crystal; space group; method; result; experiment
HoRu2B2; Fddd; r2SCAN, harmonic, at constant volume; harmonic vibrational heat capacity at 298 K calculated with r2SCAN 100.0 J/(mol K); -
cubic Ba₂LaPtO₆; Fm-3m; r2SCAN; "energy above the hull (EAH) 0.0 meV per atom; atomisation energy per atom 5.49 eV/atom; DOS(EF) 0.49 per eV per atom; γ_bare 11.6 mJ/(mol K²); crystal density 7.39 g/cm³; DFT+SOC formation energy -2.439 eV/atom"; -
LaVSn; P4/nmm; r2SCAN; "energy above the hull (EAH) 121 meV per atom; atomisation energy per atom 4.45 eV/atom; DOS(EF) 0.25 per eV per atom; γ_bare 1.80 mJ/(mol K²); crystal density 6.24 g/cm³; DFT+SOC formation energy -0.494 eV/atom"; -
monoclinic SrHf₁₂S₈; P2/m; r2SCAN, harmonic; "ω_upper/ω_lower of the lowest phonon gap (r2SCAN, 1 if none) 1.27; E_ZPE (r2SCAN) 34.1 meV per atom; phonon entropy at 298 K calculated with r2SCAN 676 J/(mol K)"; -
cubic BaIrGa₃; Pm-3m; r2SCAN; "energy above the hull (EAH) 60 meV per atom; atomisation energy per atom 4.07 eV/atom; DOS(EF) 0.27 per eV per atom; γ_bare 3.15 mJ/(mol K²); crystal density 7.85 g/cm³; DFT+SOC formation energy -0.528 eV/atom"; -
ScHf6N8; Fm-3m; r2SCAN; "CV at 50 K 51 J/(mol K); CV at 100 K 120 J/(mol K); CV at 200 K 225 J/(mol K); CV at 298 K 286 J/(mol K); CV at 600 K 348 J/(mol K); CV at 1000 K 364 J/(mol K)"; -
orthorhombic Pd₆Al₅; Immm; r2SCAN; "energy above the hull (EAH) 75 meV per atom; atomisation energy per atom 4.69 eV/atom; DOS(EF) 0.33 per eV per atom; γ_bare 8.5 mJ/(mol K²); crystal density 7.88 g/cm³"; -
tetragonal Sc₂TiSiC; P4/mmm; PBEsol+DMFT; γ 9.015 mJ/(mol K²); -
La4GeBi2Se; P2/m; r2SCAN+rVV10; "energy above the hull (EAH) 29 meV per atom; atomisation energy per atom 5.06 eV/atom; DOS(EF) 0.13 per eV per atom; γ_bare 2.40 mJ/(mol K²); crystal density 7.11 g/cm³; DFT+SOC formation energy -1.467 eV/atom"; -
tetragonal La₂Ni₃PtP₄; P-4m2; r2SCAN; "energy above the hull (EAH) 61 meV per atom; atomisation energy per atom 5.18 eV/atom; DOS(EF) 0.39 per eV per atom; γ_bare 9.2 mJ/(mol K²); crystal density 7.99 g/cm³; DFT+SOC formation energy -1.068 eV/atom"; -
CaRh2GaSi; I4mm; PBEsol+DMFT; γ 4.660 mJ/(mol K²); -
Ta4BS5; C2/m; r2SCAN+rVV10, harmonic, at constant volume; harmonic vibrational heat capacity at 298 K calculated with r2SCAN 212 J/(mol K); -
tetragonal Ca₂CuAu₃Ga₄; P-4m2; r2SCAN; "energy above the hull (EAH) 21 meV per atom; atomisation energy per atom 3.51 eV/atom; DOS(EF) 0.40 per eV per atom; γ_bare 9.4 mJ/(mol K²); crystal density 8.59 g/cm³; DFT+SOC formation energy -0.563 eV/atom"; -
trigonal Co₂Ga₂Sn; P-3m1; PBEsol+DMFT; γ 11.360 mJ/(mol K²); -
Ca2IrCu2; C2/c; r2SCAN; "energy above the hull (EAH) 66 meV per atom; atomisation energy per atom 4.04 eV/atom; DOS(EF) 0.39 per eV per atom; γ_bare 4.60 mJ/(mol K²); crystal density 6.88 g/cm³; DFT+SOC formation energy -0.214 eV/atom"; -
TiTaC2; P4/mmm; r2SCAN; "CV at 50 K 8.8 J/(mol K); CV at 100 K 26.4 J/(mol K); CV at 200 K 53.6 J/(mol K); CV at 298 K 71.2 J/(mol K); CV at 600 K 90.8 J/(mol K); CV at 1000 K 96.4 J/(mol K)"; -
monoclinic In₄Te₃Se; P2/c; r2SCAN+rVV10; "energy above the hull (EAH) 68 meV per atom; atomisation energy per atom 3.02 eV/atom; DOS(EF) 0.46 per eV per atom; γ_bare 8.72 mJ/(mol K²); crystal density 6.73 g/cm³; DFT+SOC formation energy -0.419 eV/atom"; -
trigonal ScMgAu₂Ga₂; P-3m1; r2SCAN; "energy above the hull (EAH) 2 meV per atom; atomisation energy per atom 3.67 eV/atom; DOS(EF) 0.36 per eV per atom; γ_bare 5.10 mJ/(mol K²); crystal density 9.30 g/cm³; DFT+SOC formation energy -0.648 eV/atom"; -
monoclinic Cs₃AlGe₂O₇; C2/c; r2SCAN; "CV at 50 K 88 J/(mol K); CV at 100 K 147 J/(mol K); CV at 200 K 212 J/(mol K); CV at 298 K 251 J/(mol K); CV at 600 K 299 J/(mol K); CV at 1000 K 315 J/(mol K)"; -
MnOF; C2/m; r2SCAN+U; "S_vib at 50 K 2.4 J/(mol K); S_vib at 100 K 12.3 J/(mol K); S_vib at 200 K 36.6 J/(mol K); S_vib at 298 K 57.6 J/(mol K); S_vib at 600 K 103.2 J/(mol K); S_vib at 1000 K 139.8 J/(mol K)"; -
tetragonal Ta₄Rh₅Zn; P4/mmm; r2SCAN; "energy above the hull (EAH) 63 meV per atom; atomisation energy per atom 6.56 eV/atom; DOS(EF) 0.73 per eV per atom; γ_bare 17.3 mJ/(mol K²); crystal density 14.26 g/cm³; DFT+SOC formation energy -0.515 eV/atom"; -
orthorhombic Ca₆Cu₂Zn; Immm; r2SCAN; "energy above the hull (EAH) 41 meV per atom; atomisation energy per atom 2.49 eV/atom; DOS(EF) 0.87 per eV per atom; γ_bare 18.45 mJ/(mol K²); crystal density 2.72 g/cm³"; -
orthorhombic TaNb₁₂Sb₃; Pmmm; r2SCAN; "energy above the hull (EAH) 0.0 meV per atom; atomisation energy per atom 6.08 eV/atom; DOS(EF) 0.53 per eV per atom; γ_bare 19.8 mJ/(mol K²); crystal density 9.36 g/cm³; DFT+SOC formation energy -0.283 eV/atom"; -
tetragonal MgNbPt₂; P4/mmm; PBEsol+DMFT; γ 3.496 mJ/(mol K²); -
K5U2Cl12; C2/m; r2SCAN+U; "energy above the hull (EAH) 45 meV per atom; DOS(EF) 0.58 per eV per atom; γ_bare 26.2 mJ/(mol K²); crystal density 3.34 g/cm³; N(EF) with SOC 0.58 per eV per atom"; -
monoclinic Ca₃YbSb₃; Cc; r2SCAN+rVV10; "energy above the hull (EAH) 3 meV per atom; atomisation energy per atom 3.69 eV/atom; DOS(EF) 0.76 per eV per atom; γ_bare 12.46 mJ/(mol K²); crystal density 5.33 g/cm³; DFT+SOC formation energy -1.236 eV/atom"; -
orthorhombic SrGa₂S₄; Cccm; r2SCAN; "S_vib at 50 K 23.1 J/(mol K); S_vib at 100 K 70.0 J/(mol K); S_vib at 200 K 152.6 J/(mol K); S_vib at 298 K 212.8 J/(mol K); S_vib at 600 K 328.3 J/(mol K); S_vib at 1000 K 415.8 J/(mol K)"; -
tetragonal Pd₂Si; I4/mmm; r2SCAN with the coupling to phonons; Sommerfeld constant from r2SCAN with any spin-orbit coupling correction included 2.86 mJ/(mol K²); Pd2Si (P-62m): Sommerfeld coefficient = 1.659 mJ/(mol K²) (low-temperature specific heat)
orthorhombic CaMgPtGa₂; Imm2; r2SCAN; "energy above the hull (EAH) 73 meV per atom; atomisation energy per atom 3.72 eV/atom; DOS(EF) 0.51 per eV per atom; γ_bare 6.00 mJ/(mol K²); crystal density 6.58 g/cm³; DFT+SOC formation energy -0.674 eV/atom"; -
cubic CeMgNi₄; F-43m; r2SCAN; "CV at 50 K 37.8 J/(mol K); CV at 100 K 90.6 J/(mol K); CV at 200 K 129.6 J/(mol K); CV at 298 K 139.8 J/(mol K); CV at 600 K 147.0 J/(mol K); CV at 1000 K 148.8 J/(mol K)"; -
Ti4C2GeZn; P-6m2; PBEsol+DMFT; γ 8.792 mJ/(mol K²); -
trigonal Co₂AlSi₂; P-3m1; PET-OMAD-S (machine-learned potential); S_298.15 105.40 J/(mol K); -